formula  space group  case  method  remark  result  observed
Li₂PtO₆H₆  P3̄  -  r2SCAN+rVV10  without LO-TO splitting  highest phonon wavenumber at q = 0 (without LO–TO splitting) 3550 cm^-1  -
MgCaCs₂As₂  P4̄m2  -  r2SCAN + spin-orbit coupling  -  spin-splitting energy ΔE (VB) 0.00 meV; magnitude of the conduction-band spin splitting 0.00 meV; SOC-induced spin-splitting parameter α (conduction band) 0.05 eV Å  -
W₂ZrO₈  P2₁3  -  HSE06  -  calculated band gap 5.20 eV  band gap = 4.0 eV (powder)
ZrPtBa₂O₆  Fm3̄m  V_Pt, in the growth limit that most favours this defect  r2SCAN with HSE06 band edges  further charges may be stable  ΔEf(q = +2) with the Fermi energy at the VBM 6.20 eV; ΔEf(q = 0) with the Fermi energy at the VBM 6.46 eV; ΔEf(q = -1) with the Fermi energy at the VBM 7.59 eV; ΔEf(q = -2) with the Fermi energy at the VBM 9.03 eV; ΔEf(q = -3) with the Fermi energy at the VBM 9.15 eV; ΔEf(q = -4) with the Fermi energy at the VBM 10.12 eV  -